Computed values

Q: What does r2SCAN give for AlMn2O6 (Cmmm, no. 65)?
A: The largest atom-resolved magnetic moment is 2.36 μB, the magnetization is 0.29 T, the absolute DOS spin polarization at E_F is 95 % and the energy gain of the FM state over the most stable alternative spin configuration is -26 meV per magnetic atom.

Q: What does r2SCAN give for Sn2RuCa2 (C2/m, no. 12)?
A: The ruthenium electric field gradient (V_zz) is -4.56 ×10²¹ V/m², the asymmetry parameter η of the Ru EFG tensor is 0.09, the Ru quadrupolar coupling constant C_Q (absolute value) is 50.7 MHz and the highest NQR transition frequency for Ru is 15.2 MHz.

Task: estimate the r2SCAN result for HfBi2CaO6 (R3, no. 146).
Answer: dE_g/dP -11.2 meV/GPa, calculated volume deformation potential of the band gap a_V 0.73 eV, calculated derivative of the smallest direct gap with respect to ln V 0.90 eV and bulk modulus (K) 65.5 GPa

Task: estimate the r2SCAN result for substitutional S neighboring substitutional Al (SSi–AlSi) in diamond cubic Si (Fd-3m, no. 227).
Answer: complex binding energy (Al_{Si}′ + S_{Si}^{••} → (Al_{Si}–S_{Si})^{•}, isolated defects minus complex) 1.59 eV and complex binding energy (Al_{Si}′ + S_{Si}^{•} → (Al_{Si}–S_{Si})^{×}, isolated defects minus complex) 1.22 eV

Task: estimate the r2SCAN result for La2NiIrO6 (P21/c).
Answer: Ni local moment 1.62 μB and Ir local moment 0.50 μB

Q: What does HSE06 give for AlCu5 (F-43m, no. 216)?
A: The density of states within about 0.2 eV of the Fermi energy is 0.363 states/eV per atom.

Task: estimate the r2SCAN result for Sn2AlSr (P21/m, no. 11).
Answer: number of 3p electrons per aluminum atom in filled states 2.3, band center ε_3p − E_F of occupied Al states -3.88 eV, number of 5s electrons per tin atom in filled states 1.5, band center ε_5s − E_F of occupied Sn states -7.59 eV, number of 5p electrons per tin atom in filled states 3.0 and band center ε_5p − E_F of occupied Sn states -2.89 eV

Q: What does HSE06 give for Mg replacing Hf (MgHf) in ZrHfO4 (Pc, no. 7) (atomically ordered alloy) (remark: shallow levels aren't counted)?
A: The q_min (most negative stable charge) is -2 e.

Q: What does r2SCAN give for Na5Al(PO4)2F2 (P-3)?
A: The ω_max is 1168 1/cm, the frequency of the uppermost LO branch as q → 0 is 1168 1/cm, the phonon band center is 409 1/cm, the Debye temperature from the first moment of the phonon density of states is 784 K, the width of the widest forbidden frequency range between phonon bands is 304 1/cm and the ZPVE is 76.0 meV/atom.

Task: estimate the r2SCAN result for the (100) surface of SrMg2Zn2 (I4/mmm) (8.8 Å film).
Answer: density of states within about 0.2 eV of the Fermi energy 0.684 states/eV per atom

Q: What does r²SCAN+rVV10 shifted to the HSE06 gap give for UCaBr6 (C2/c, no. 15)?
A: The photon energy at which the direct absorption coefficient reaches 1 μm⁻¹ is 3.09 eV, the calculated absorption onset relative to the band gap is 0.05 eV, the photon energy at which the direct absorption coefficient reaches 10 μm⁻¹ is 4.75 eV, the α at 589 nm (direct transitions only) is 0.00 per μm and the maximum theoretical PV efficiency for a 0.5-micrometer-thick absorber (direct absorption only) is 1.4 %.

Q: What does LDA give for Cs2SeI4 (I4/mmm)?
A: The CBM effective mass is 0.41 m_e.